According to r2SCAN, fluorite-type Al2Cu in No. 225 (spin-orbit: if heavy) has an electrical resistivity due to phonon scattering at 300 K in the direction of highest conductivity (r²SCAN plus any spin-orbit coupling correction) of 4.02 μΩ cm, a ρ_max/ρ_min over directions (r2SCAN, SOC-corrected where applicable) of 1.00, a phonon contribution to the resistivity at 77 K from Ziman's formula with the r2SCAN functional and any spin-orbit coupling (SOC) correction of 0.36 μΩ cm, a phonon-limited TCR at 300 K (r2SCAN, including any SOC correction) of 0.405 % per K, an electron transport relaxation time τtr at 300 K (Drude model, r2SCAN, incl. any SOC correction) of 18.2 fs and a Drude plasma energy at the r2SCAN level, with any correction for the spin-orbit interaction of 8.17 eV.
According to r2SCAN, the calcium palladium phosphide CaPd2P2 in No. 139 has an electrical resistivity due to phonon scattering at 300 K in the direction of highest conductivity (r²SCAN plus any spin-orbit coupling correction) of 11.77 μΩ cm.
According to r2SCAN, the palladium sulfide Pd4S in No. 114 (spin-orbit: if heavy) has an electrical resistivity due to phonon scattering at 300 K in the direction of highest conductivity (r²SCAN plus any spin-orbit coupling correction) of 50.20 μΩ cm, a ρ_max/ρ_min over directions (r2SCAN, SOC-corrected where applicable) of 2.08, a resistivity due to phonon scattering at 77 K, calculated with Ziman's formula of 10.75 μΩ cm, a phonon-limited TCR at 300 K (r2SCAN, including any SOC correction) of 0.357 % per K, an electron transport relaxation time τtr at 300 K (Drude model, r2SCAN, incl. any SOC correction) of 11.3 fs and a Drude plasma energy at the r2SCAN level, with any correction for the spin-orbit interaction of 2.67 eV.
At the r2SCAN level, Fe4GeSi3 in Im-3m (spin-orbit: if heavy) shows an electrical resistivity due to phonon scattering at 300 K in the direction of highest conductivity (r²SCAN plus any spin-orbit coupling correction) of 7.30 μΩ cm, a ρ_max/ρ_min over directions (r2SCAN, SOC-corrected where applicable) of 1.00, a phonon contribution to the resistivity at 77 K from Ziman's formula with the r2SCAN functional and any spin-orbit coupling (SOC) correction of 1.12 μΩ cm, a phonon-limited TCR at 300 K (r2SCAN, including any SOC correction) of 0.375 % per K, an electron transport relaxation time τtr at 300 K (Drude model, r2SCAN, incl. any SOC correction) of 75.9 fs and a Drude plasma energy at the r2SCAN level, with any correction for the spin-orbit interaction of 2.97 eV.